First-principles data

Calculations on FeGe₂ (I4/mcm) (temperature: 300 K) with r²SCAN (remark: metallic, and in good metals electrons carry most of the heat; the lattice part leaves out scattering by electrons, so may be too high) yield an electronic thermal conductivity at 300 K from the Wiedemann–Franz law (PBEsol) of 16 W/m·K, a lattice contribution to the thermal conductivity parallel to a of 7.8 W/m·K, a κ_lat (b axis) of 7.8 W/m·K and a c-axis lattice thermal conductivity of 8.9 W/m·K.
With r²SCAN, we obtain for Al₂Pt₂MgLa (P3̄m1) (remark: metallic, and in good metals electrons carry most of the heat) a κ_el at 300 K from the Wiedemann–Franz relation of 25 W/m·K, a B/G of 3.28, a longitudinal sound velocity v_L of 4.14 km/s, a v_t of 1.93 km/s, an average acoustic velocity of 2.17 km/s, a Debye temperature of 239 K and a minimum phonon thermal conductivity of 0.61 W/m·K.
With r²SCAN, we obtain for PtAu2 (P-3m1) (remark: metallic, and in good metals electrons carry most of the heat) a κ_el at 300 K from the Wiedemann–Franz relation of 190 W/m·K, a B/G of 5.25, a longitudinal sound velocity v_L of 3.50 km/s, a v_t of 1.37 km/s, an average acoustic velocity of 1.55 km/s, a Debye temperature of 180 K and a minimum phonon thermal conductivity of 0.53 W/m·K.
With r²SCAN, we obtain for CuPdS2 (Pmna) (remark: without scattering by electrons; metallic, and in good metals electrons carry most of the heat; the lattice part leaves out scattering by electrons, so may be too high) a κ_el at 300 K from the Wiedemann–Franz relation of 24.00 W/m·K, a BTE-calculated LTC along the a axis at 300 K using r2SCAN of 15.62 W/m·K, a lattice thermal conductivity along the b axis at 300 K (BTE, r2SCAN) of 17.73 W/m·K, a lattice thermal conductivity κ_L in the c direction at 300 K from the phonon BTE with the r2SCAN functional of 21.73 W/m·K, a κ_L (avg., isotopically pure, 300 K, r2SCAN-BTE) of 18.88 W/m·K and a largest eigenvalue of κ_lat (r2SCAN, phonon BTE, T = 300 K) of 21.73 W/m·K.
Calculations on GaRhV₆ (Pm3̄) with r²SCAN (remark: metallic, and in good metals electrons carry most of the heat) yield a κ_el at 300 K from the Wiedemann–Franz relation of 7.6 W/m·K, a B/G of 2.20, a longitudinal sound velocity v_L of 6.72 km/s, a v_t of 3.58 km/s, an average acoustic velocity of 4.00 km/s, a Debye temperature of 501 K and a minimum phonon thermal conductivity of 1.4 W/m·K.
Calculations on InNiSb (F4̄3m) with r²SCAN (remark: metallic, and in good metals electrons carry most of the heat) yield a κ_el at 300 K from the Wiedemann–Franz relation of 63 W/m·K, a B/G of 2.49, a longitudinal sound velocity v_L of 4.20 km/s, a v_t of 2.15 km/s, an average acoustic velocity of 2.41 km/s, a Debye temperature of 264 K and a minimum phonon thermal conductivity of 0.64 W/m·K.
Calculations on ZnRh₂Zr (Fm3̄m) with r²SCAN (remark: metallic, and in good metals electrons carry most of the heat) yield a κ_el at 300 K from the Wiedemann–Franz relation of 50 W/m·K, a B/G of 2.64, a longitudinal sound velocity v_L of 5.42 km/s, a v_t of 2.72 km/s, an average acoustic velocity of 3.05 km/s, a Debye temperature of 365 K and a minimum phonon thermal conductivity of 0.98 W/m·K.
With r²SCAN, we obtain for GaV₄C₂As (P6̄m2) (remark: metallic, and in good metals electrons carry most of the heat) a κ_el at 300 K from the Wiedemann–Franz relation of 22 W/m·K, a B/G of 1.54, a longitudinal sound velocity v_L of 7.49 km/s, a v_t of 4.42 km/s, an average acoustic velocity of 4.89 km/s, a Debye temperature of 640 K and a minimum phonon thermal conductivity of 1.8 W/m·K.
Calculations on MoTi₃C₄ (I4/mmm) with r²SCAN (remark: metallic, and in good metals electrons carry most of the heat) yield an electronic thermal conductivity at 300 K from the Wiedemann–Franz law (PBEsol) of 25 W/m·K, a B/G of 1.34, a longitudinal sound velocity v_L of 9.90 km/s, a v_t of 6.05 km/s, an average acoustic velocity of 6.68 km/s, a Debye temperature of 919 K and a minimum phonon thermal conductivity of 2.6 W/m·K.
With r²SCAN, we obtain for ZrSiS (P4/nmm) (remark: metallic, and in good metals electrons carry most of the heat) a κ_el at 300 K from the Wiedemann–Franz relation of 38 W/m·K, a B/G of 1.41, a longitudinal sound velocity v_L of 7.26 km/s, a v_t of 4.38 km/s, an average acoustic velocity of 4.85 km/s, a Debye temperature of 560 K and a minimum phonon thermal conductivity of 1.3 W/m·K.
With r²SCAN, we obtain for Ir5Sn7 (I4mm) (at 300 K) (remark: metallic, and in good metals electrons carry most of the heat; the lattice part leaves out scattering by electrons, so may be too high) a κ_el at 300 K from the Wiedemann–Franz relation of 12 W/m·K, a lattice contribution to the thermal conductivity of 2.5 W/m·K, a lattice thermal conductivity without isotope scattering of 2.5 W/m·K, a lattice thermal conductivity κ_L for 100 nm grains of 1.8 W/m·K, a thermal diffusivity of the lattice of 1.3 mm²/s, an isochoric heat capacity per unit volume of 2.00 MJ/(m³ K) and a specific-heat-weighted anharmonic phonon linewidth in percent of frequency of 2.2.
With r²SCAN, we obtain for Ta2Nb3Mo2 (R-3m) (remark: metallic, and in good metals electrons carry most of the heat) a κ_el at 300 K from the Wiedemann–Franz relation of 46 W/m·K, a B/G of 4.26, a longitudinal sound velocity v_L of 4.87 km/s, a v_t of 2.06 km/s, an average acoustic velocity of 2.33 km/s, a Debye temperature of 268 K and a minimum phonon thermal conductivity of 0.75 W/m·K.
Calculations on Cu₃Mg₂Sc₂ (R3̄m) with r²SCAN (remark: metallic, and in good metals electrons carry most of the heat) yield a κ_el at 300 K from the Wiedemann–Franz relation of 25 W/m·K, a B/G of 2.28, a longitudinal sound velocity v_L of 5.01 km/s, a v_t of 2.64 km/s, an average acoustic velocity of 2.95 km/s, a Debye temperature of 337 K and a minimum phonon thermal conductivity of 0.84 W/m·K.
With r²SCAN, we obtain for Pd₅B₂ (C2/c) (temperature: 300 K) (remark: metallic, and in good metals electrons carry most of the heat; the lattice part leaves out scattering by electrons, so may be too high) a κ_el at 300 K from the Wiedemann–Franz relation of 38 W/m·K, an intragranular κ_lat along the a axis (grain size 100 nm) of 2.1 W/m·K, a single-grain lattice thermal conductivity κ_l (b axis, 100 nm grain) of 2.0 W/m·K and a c-axis κ_ph within one 100 nm crystallite of 2.9 W/m·K.
With r²SCAN, we obtain for Ti₅Ge₄ (Pnma) (temperature: 300 K) (remark: metallic, and in good metals electrons carry most of the heat; the lattice part leaves out scattering by electrons, so may be too high) an electronic thermal conductivity at 300 K from the Wiedemann–Franz law (PBEsol) of 6.9 W/m·K, an intragranular κ_lat along the a axis (grain size 100 nm) of 4.0 W/m·K, a single-grain lattice thermal conductivity κ_l (b axis, 100 nm grain) of 3.1 W/m·K and a c-axis κ_ph within one 100 nm crystallite of 3.7 W/m·K.
With r2SCAN+rVV10, we obtain for Pt2Te3 (R-3m) (remark: metallic, and in good metals electrons carry most of the heat) a κ_e at 300 K (Wiedemann–Franz, r2SCAN) of 27 W/m·K, a B/G of 1.75, a longitudinal sound velocity v_L of 3.24 km/s, a v_t of 1.84 km/s, an average acoustic velocity of 2.05 km/s, a Debye temperature of 211 K and a minimum phonon thermal conductivity of 0.46 W/m·K.
Calculations on InNi₂Y (P6₃/mmc) with r²SCAN (remark: metallic, and in good metals electrons carry most of the heat) yield a κ_el at 300 K from the Wiedemann–Franz relation of 32 W/m·K, a B/G of 2.51, a longitudinal sound velocity v_L of 4.40 km/s, a v_t of 2.24 km/s, an average acoustic velocity of 2.51 km/s, a Debye temperature of 288 K and a minimum phonon thermal conductivity of 0.73 W/m·K.
With r2SCAN+rVV10, we obtain for CuBa₂Si (R3m) (remark: metallic, and in good metals electrons carry most of the heat) a κ_e at 300 K (Wiedemann–Franz, r2SCAN) of 14 W/m·K, a B/G of 2.12, a longitudinal sound velocity v_L of 2.25 km/s, a v_t of 1.21 km/s, an average acoustic velocity of 1.35 km/s, a Debye temperature of 122 K and a minimum phonon thermal conductivity of 0.24 W/m·K.
With r²SCAN, we obtain for Ti2MoNi (P4/mmm) (remark: metallic, and in good metals electrons carry most of the heat) a κ_el at 300 K from the Wiedemann–Franz relation of 25 W/m·K, a B/G of 3.72, a longitudinal sound velocity v_L of 5.70 km/s, a v_t of 2.54 km/s, an average acoustic velocity of 2.86 km/s, a Debye temperature of 349 K and a minimum phonon thermal conductivity of 1.0 W/m·K.
Calculations on Hf₂CS MAX phase with r²SCAN (remark: metallic, and in good metals electrons carry most of the heat) yield a κ_el at 300 K from the Wiedemann–Franz relation of 52 W/m·K, a B/G of 1.39, a longitudinal sound velocity v_L of 5.66 km/s, a v_t of 3.43 km/s, an average acoustic velocity of 3.79 km/s, a Debye temperature of 460 K and a minimum phonon thermal conductivity of 1.2 W/m·K.
Calculations on NbTa₂Ge₆ (C222) with r²SCAN (remark: metallic, and in good metals electrons carry most of the heat) yield a κ_el at 300 K from the Wiedemann–Franz relation of 15 W/m·K, a B/G of 1.37, a longitudinal sound velocity v_L of 5.57 km/s, a v_t of 3.39 km/s, an average acoustic velocity of 3.75 km/s, a Debye temperature of 442 K and a minimum phonon thermal conductivity of 1.1 W/m·K.
Calculations on PtAu4 (I4/m) with r²SCAN (remark: metallic, and in good metals electrons carry most of the heat) yield a κ_el at 300 K from the Wiedemann–Franz relation of 260 W/m·K, a B/G of 6.75, a longitudinal sound velocity v_L of 3.31 km/s, a v_t of 1.16 km/s, an average acoustic velocity of 1.32 km/s, a Debye temperature of 153 K and a minimum phonon thermal conductivity of 0.47 W/m·K.
Calculations on InPt₇Ca₂P₃ (I4̄m2) with r²SCAN (remark: metallic, and in good metals electrons carry most of the heat) yield a κ_el at 300 K from the Wiedemann–Franz relation of 10 W/m·K, a B/G of 3.18, a longitudinal sound velocity v_L of 4.33 km/s, a v_t of 2.04 km/s, an average acoustic velocity of 2.29 km/s, a Debye temperature of 265 K and a minimum phonon thermal conductivity of 0.70 W/m·K.
Calculations on InAuDy (P6̄2m) with r²SCAN (remark: metallic, and in good metals electrons carry most of the heat) yield a κ_el at 300 K from the Wiedemann–Franz relation of 18 W/m·K, a B/G of 2.32, a longitudinal sound velocity v_L of 3.59 km/s, a v_t of 1.88 km/s, an average acoustic velocity of 2.10 km/s, a Debye temperature of 221 K and a minimum phonon thermal conductivity of 0.51 W/m·K.
Calculations on AgCa₂Si₃ (Fmmm) with r²SCAN (remark: metallic, and in good metals electrons carry most of the heat) yield a κ_el at 300 K from the Wiedemann–Franz relation of 16 W/m·K, a B/G of 1.39, a longitudinal sound velocity v_L of 6.17 km/s, a v_t of 3.74 km/s, an average acoustic velocity of 4.13 km/s, a Debye temperature of 443 K and a minimum phonon thermal conductivity of 0.98 W/m·K.
With r²SCAN, we obtain for Cu4AuSn (F-43m) (remark: metallic, and in good metals electrons carry most of the heat) a κ_el at 300 K from the Wiedemann–Franz relation of 57 W/m·K, a B/G of 4.01, a longitudinal sound velocity v_L of 3.97 km/s, a v_t of 1.72 km/s, an average acoustic velocity of 1.94 km/s, a Debye temperature of 239 K and a minimum phonon thermal conductivity of 0.70 W/m·K.
Calculations on SnLa₃ (Pm3̄m) with r²SCAN (remark: metallic, and in good metals electrons carry most of the heat) yield an electronic thermal conductivity at 300 K from the Wiedemann–Franz law (PBEsol) of 9.3 W/m·K, a B/G of 1.65, a longitudinal sound velocity v_L of 3.27 km/s, a v_t of 1.89 km/s, an average acoustic velocity of 2.10 km/s, a Debye temperature of 197 K and a minimum phonon thermal conductivity of 0.39 W/m·K.
With r²SCAN, we obtain for FeB-type TiSi (temperature: 300 K) (remark: metallic, and in good metals electrons carry most of the heat; the lattice part leaves out scattering by electrons, so may be too high) a κ_el at 300 K from the Wiedemann–Franz relation of 35 W/m·K, a lattice contribution to the thermal conductivity of 28 W/m·K, a lattice thermal conductivity without isotope scattering of 30 W/m·K, a lattice thermal conductivity κ_L for 100 nm grains of 17 W/m·K, a thermal diffusivity of the lattice of 12 mm²/s, an isochoric heat capacity per unit volume of 2.36 MJ/(m³ K) and a specific-heat-weighted anharmonic phonon linewidth in percent of frequency of 0.36. When TiSi (Pnma) is measured, the thermal conductivity is 17.2 W/(m K) (298 K).
With r²SCAN, we obtain for ZnPtHf (Cmcm) (remark: metallic, and in good metals electrons carry most of the heat) a κ_el at 300 K from the Wiedemann–Franz relation of 22 W/m·K, a B/G of 2.88, a longitudinal sound velocity v_L of 4.20 km/s, a v_t of 2.05 km/s, an average acoustic velocity of 2.30 km/s, a Debye temperature of 266 K and a minimum phonon thermal conductivity of 0.70 W/m·K.
With r²SCAN, we obtain for Zn₃TiZr₄ (P4/mmm) (remark: metallic, and in good metals electrons carry most of the heat) an electronic thermal conductivity at 300 K from the Wiedemann–Franz law (PBEsol) of 10 W/m·K, a B/G of 2.80, a longitudinal sound velocity v_L of 4.88 km/s, a v_t of 2.40 km/s, an average acoustic velocity of 2.69 km/s, a Debye temperature of 300 K and a minimum phonon thermal conductivity of 0.76 W/m·K.
With r²SCAN, we obtain for ZnCaSi (P6₃/mmc) (remark: metallic, and in good metals electrons carry most of the heat) a κ_el at 300 K from the Wiedemann–Franz relation of 9.2 W/m·K, a B/G of 1.22, a longitudinal sound velocity v_L of 6.00 km/s, a v_t of 3.76 km/s, an average acoustic velocity of 4.14 km/s, a Debye temperature of 446 K and a minimum phonon thermal conductivity of 0.99 W/m·K.
With r²SCAN, we obtain for Zn₃Ag₂Ba (P6/mmm) (remark: metallic, and in good metals electrons carry most of the heat) a κ_el at 300 K from the Wiedemann–Franz relation of 22 W/m·K, a B/G of 2.75, a longitudinal sound velocity v_L of 3.47 km/s, a v_t of 1.72 km/s, an average acoustic velocity of 1.93 km/s, a Debye temperature of 208 K and a minimum phonon thermal conductivity of 0.50 W/m·K.